Simulation summary

[HSE12s] Ti₅Pd(110) surface (P4/mmm, no. 123), film thickness 8.2 Å: electron work function = 3.8 eV
[r2SCAN] HoMgSn(112) surface (I4/mmm, no. 139): electron work function = 4.1 eV